- SrPb2CdO6 [R3]: r²SCAN unit-cell volume (hexagonal axes) 447.3 Å³, number of atoms in the cell 30
- Cs2Au2I3Cl3 [Fmm2]: PET-OMAD-S+D3(BJ) (machine-learned potential) cell volume V 1287 Å³, number of formula units Z 4, volume per atom 32.18 Å³
- Zn2SSe [P-4m2]: PET-MAD-S 1.6 (machine-learned potential) cell volume 168.9 Å³, number of formula units Z 2, volume per atom 21.12 Å³
- HfCrN2 [P-6]: SevenNet-l3i5 (machine-learned potential) volume of the conventional unit cell (Z = 3) 132.6 Å³
- SrAs [Immm]: PET-OMAD-S (machine-learned potential) cell volume (8 atoms) 254.1 Å³
- Ca2TaSnO6 [P4/mmm]: GGA-PBE unit cell volume (Z = 1) 137.5 Å³
- ReGaSi [Fdd2]: r²SCAN unit cell volume (24 atoms) 326.4 Å³
- Sr3PbTe4 [Pmmm]: PET-MAD-S 1.6 (machine-learned potential) unit cell volume 294.1 Å³, number of atoms in the cell 8